DFT results

PBE gives the yttrium vanadium oxide YVO3 in P63/mmc, no. 194 a cell volume V (10 atoms) of 127.0 Å³.
SCC-DFTB (tight binding) gives R8 Si in R-3 a cell volume V (hexagonal axes, 24 atoms) of 435.9 Å³ and a volume per atom of 18.16 Å³.
r2SCAN predicts that Li6Sr2PbO6 in R-3 has a cell volume (hexagonal axes, 45 atoms) of 540.9 Å³ and a volume per atom of 12.02 Å³.
PBEsol predicts that the copper indium tin oxide CuInSn2O6 in Pmm2, no. 25 has a cell volume V of 138.9 Å³ and a number of formula units Z of 1.
r2SCAN predicts that NaAuI4O12 in P1, no. 1 has a cell volume V (18 atoms) of 282.6 Å³.
r2SCANh gives rock-salt muriate of potash in Fm-3m, no. 225 a unit cell volume of 249.0 Å³ and a number of formula units Z of 4.
r2SCAN predicts that the La-Rh-Ga compound La4Rh2Ga in Cc, no. 9 has a unit cell volume of 762.4 Å³, a number of atoms in the cell of 28 and a volume per atom of 27.23 Å³.
PET-OMat-S (machine-learned potential) gives the Nb-Ru-Rh-Al compound NbRuRhAl in P4mm, no. 99 a cell volume V of 59.53 Å³ and a number of formula units Z of 1.